DFT results

CoSb2O3Cl2 (P-1); r2SCAN+U+rVV10 shifted to the HSE06 gap; real part of the refractive index at 589 nm with the electric field 31° off the b axis: 2.05; RI at 589 nm (27° from the c axis): 2.13; refractive index at 589 nm for light polarized at 34° to a: 2.24
H-phase Ti2AlN, under biaxial strain of +1% in the (0001) plane, other dimensions fixed; hybrid DFT (HSE06); density of states within about 0.2 eV of the Fermi energy: 0.360 states/eV per atom; elastic strain energy: 3.285 meV atom⁻¹; direction-averaged in-plane stress σ_ip (positive for tension): 4.041 GPa
Sc3PdO (I4/mcm); DFT (r2SCAN); reflection dip wavelength λ_dip: 400 nm; reflectivity at the dip wavelength: 37 %
CrOF (Cmcm); r2SCAN+U+rVV10; hole mass along the a-axis: 0.65 m_0; hole mass parallel to the c-axis: 2.8 m_0
chalcostibite-type copper antimony diselenide, Te_{Sb} center; r2SCAN+rVV10 with HSE06 band edges; charge-state transition level (+/0) referenced to the VBM: 0.65 eV; charge-state transition level (+/0) under the CBM: 0.55 eV; charge-state transition level (0/-) referenced to the VBM: 0.66 eV; charge-state transition level (0/-) under the CBM: 0.55 eV
PdAuSn (I4mm); AM05 (remark: doubtful); mean carrier speed at the Fermi energy: 9.365 10⁵ m/s
KMg4(PO4)3 (Pnnm); DFT (r2SCAN); electric field gradient V_zz at K: 2.57 ×10²¹ V/m²; electric field gradient asymmetry η at the potassium nucleus: 0.57; abs(C_Q) for K: 3.74 MHz; highest nuclear quadrupole resonance frequency of potassium: 1.97 MHz
K2Sn3Cl8 (C2/m); r2SCAN+rVV10; volume: 31.4 Å³ per atom
Y6CuZn5 (Immm); DFT (r2SCAN); reflection dip wavelength λ_dip: 400 nm; reflectivity at the dip wavelength: 44 %
HfPd5Sb (P4/mmm); DFT (r2SCAN); number of 5d electrons per hafnium atom in filled states: 2.7; E_F-referenced center of mass of the occupied Hf 5d partial DOS: -3.74 eV; number of 4d electrons per palladium atom in filled states: 9.3; E_F-referenced center of mass of the occupied Pd 4d partial DOS: -3.68 eV; number of 5s electrons per antimony atom in filled states: 1.6; E_F-referenced center of mass of the occupied Sb 5s partial DOS: -10.29 eV
Ag2BeSiSe4 (I-4), Vac_{Ag} center, on the 2c site with fractional coordinates (0, 0.5, 0.25); DD-RSH-CAM; charge-state transition level (0/-) referenced to the VBM: 0.09 eV; charge-state transition level (0/-) under the CBM: 2.81 eV
Ta3Zn2N (P4132); DFT-PBEsol; longitudinal wave velocity of the polycrystalline aggregate: 5.390 km/s; speed of sound (shear waves, polycrystal): 3.089 km/s; elastic Debye temperature θ_D: 426.1 K